DFT results

crystal, space group, functional, result
Ti2Ni3Zn intermetallic, "P-3m1, trigonal", r2SCAN, elastic stiffness constant C11 273 GPa; elastic stiffness constant C12 129 GPa; elastic stiffness constant C13 115 GPa; elastic stiffness constant C33 286 GPa; elastic stiffness constant C44 42.2 GPa; elastic stiffness constant C14 21.3 GPa
AgAlP2S6, "C2, monoclinic", r2SCAN+rVV10, elastic stiffness constant C44 7.3 GPa; elastic stiffness constant C55 8.4 GPa; elastic stiffness constant C66 39.3 GPa; elastic stiffness constant C15 0.6 GPa; elastic stiffness constant C25 -1.1 GPa; elastic stiffness constant C35 -0.2 GPa
ScNbPt2Sn2 intermetallic, "Pmn21, orthorhombic", r2SCAN, elastic stiffness constant C44 74.5 GPa; elastic stiffness constant C55 74.4 GPa; elastic stiffness constant C66 55.2 GPa
Ti2Rh5Al intermetallic, "Pbam, orthorhombic", r2SCAN, elastic stiffness constant C44 139 GPa; elastic stiffness constant C55 146 GPa; elastic stiffness constant C66 73.1 GPa
Cs2GeP4O13, P-1, r2SCAN, elastic stiffness constant C45 -2.0 GPa; elastic stiffness constant C46 -0.9 GPa; elastic stiffness constant C56 8.1 GPa
SrIrGe2Si, I4mm, r2SCAN, elastic stiffness constant C11 162 GPa; elastic stiffness constant C12 57.8 GPa; elastic stiffness constant C13 66.1 GPa; elastic stiffness constant C33 178 GPa; elastic stiffness constant C44 50.5 GPa; elastic stiffness constant C66 46.4 GPa
CaCoTeO6, "C2, monoclinic", r2SCAN+U and HSE06, elastic stiffness constant C46 -14.8 GPa
Zr2NiAl8 intermetallic, "P4/mmm, tetragonal", r2SCAN, elastic stiffness constant C11 225 GPa; elastic stiffness constant C12 47.5 GPa; elastic stiffness constant C13 69.8 GPa; elastic stiffness constant C33 207 GPa; elastic stiffness constant C44 69.9 GPa; elastic stiffness constant C66 78.9 GPa